DFT (LDA) gives tetragonal Sr2AgScO4 in P4/mmm, #123 a volume of the unit cell (8 atoms) of 127.6 Å³.

r2SCAN+D3(BJ) predicts that monoclinic ZnAl2SnN4 in Cm, #8 has a conventional cell volume of 375.6 Å³, a number of atoms in the cell of 32 and a volume per atom of 11.74 Å³.

DFT (r2SCAN) predicts that hexagonal WBeB4 in P-6m2, #187 has a cell volume V of 48.12 Å³ and a number of formula units Z of 1.

sX-LDA predicts that A-type Y2O3 has a unit cell volume of 63.95 Å³, a number of atoms in the cell of 5 and a volume per atom of 12.79 Å³.